DFT (PBE) gives In<sub>3</sub>AlO<sub>6</sub> (Cm, no. 8) a conventional cell volume (20 atoms) of 254.8 Å³.
r2SCAN meta-GGA predicts that Ti<sub>4</sub>Rh<sub>3</sub> (R-3, no. 148) has a unit cell volume (hexagonal axes) of 622.4 Å³ and a number of formula units Z of 6.
MACE-MPA-0 (machine-learned potential) gives TiCu<sub>2</sub>Ag (P4mm, no. 99) a unit cell volume (4 atoms) of 59.02 Å³.
HSE06 hybrid DFT predicts that NaCaLaF<sub>6</sub> (P3, no. 143) has a volume of the unit cell (9 atoms) of 121.1 Å³.
DFT (PBEsol) predicts that Cd<sub>5</sub>Sn<sub>3</sub> (P4/mmm, no. 123) has a unit cell volume of 186.6 Å³ and a number of formula units Z of 1.
PET-OMat-S (machine-learned potential) predicts that Pt<sub>2</sub>GeSi (P2<sub>1</sub>/m, no. 11) has a cell volume V (8 atoms) of 128.8 Å³.
DFT (PBE) predicts that Na2SeO4 (I-42d) has a unit cell volume (28 atoms) of 453.6 Å³ and a volume per atom of 16.20 Å³.
rVV10 gives V<sub>2</sub>Sn<sub>2</sub>S<sub>5</sub>Se<sub>3</sub> (Cm, no. 8) a unit cell volume (24 atoms) of 542.1 Å³ and a volume per atom of 22.59 Å³.
PET-MAD-S 1.6 (machine-learned potential) gives Rb<sub>2</sub>Cu<sub>2</sub>SSe (Amm2, no. 38) a unit cell volume of 378.9 Å³ and a number of formula units Z of 2.
DFT (PBEsol) gives BaN6 (Fddd) a volume of the unit cell of 944.5 Å³, a number of formula units Z of 8 and a volume per atom of 16.87 Å³.
DFT (PBEsol) gives V<sub>3</sub>Co<sub>2</sub>N (P4<sub>1</sub>32, no. 213) a cell volume V (Z = 4) of 253.0 Å³ and a volume per atom of 10.54 Å³.
DFT (PBE) gives Ga<sub>4</sub>PAs<sub>3</sub> (Cm, no. 8) a volume of the unit cell of 367.5 Å³, a number of formula units Z of 2 and a volume per atom of 22.97 Å³.
r2SCAN meta-GGA gives HfTi<sub>3</sub>N<sub>2</sub> (Amm2, no. 38) a unit cell volume of 156.6 Å³, a number of formula units Z of 2 and a volume per atom of 13.05 Å³.
r2SCAN meta-GGA predicts that YPd<sub>5</sub>S (P4/mmm, no. 123) has a unit cell volume (7 atoms) of 116.2 Å³ and a volume per atom of 16.60 Å³.
rSCAN predicts that HfSi<sub>3</sub>O<sub>8</sub> (C2/m, no. 12) has a cell volume of 211.6 Å³ and a number of formula units Z of 2.
r2SCAN meta-GGA gives Ag<sub>3</sub>NbSe<sub>4</sub> (P-43m, no. 215) a volume of the conventional unit cell of 238.7 Å³ and a number of formula units Z of 1.
r2SCAN meta-GGA predicts that Ga<sub>4</sub>AlInAs<sub>2</sub>Sb<sub>4</sub> (C2, no. 5) has a unit cell volume of 666.1 Å³ and a number of atoms in the cell of 24.
r2SCAN+rVV10 gives Pb2LaAgS4 (Cmcm) a volume of the unit cell of 793.9 Å³, a number of atoms in the cell of 32 and a volume per atom of 24.81 Å³.
PET-OMat-S (machine-learned potential) gives NaLiCo2O4 (C2/m) a unit-cell volume (16 atoms) of 143.2 Å³.
DFT (PBEsol) gives InGa<sub>3</sub>As<sub>3</sub>P (R3m, no. 160) a unit cell volume (hexagonal axes, 24 atoms) of 560.8 Å³ and a volume per atom of 23.37 Å³.
rVV10 gives Bi<sub>2</sub>Se<sub>3</sub> (C2/m, no. 12) a unit cell volume of 299.8 Å³, a number of atoms in the cell of 10 and a volume per atom of 29.98 Å³.
r2SCAN+D3(BJ) gives BiSb3Se4Te2 (Cm) a conventional cell volume (Z = 2) of 588.4 Å³.
r2SCAN meta-GGA gives cubic Rb<sub>2</sub>SiF<sub>6</sub> a conventional cell volume of 593.4 Å³ and a number of atoms in the cell of 36.
PET-OMAD-S (machine-learned potential) predicts that Nb<sub>2</sub>VMo (F-43m, no. 216) has a unit-cell volume of 252.0 Å³ and a number of formula units Z of 4.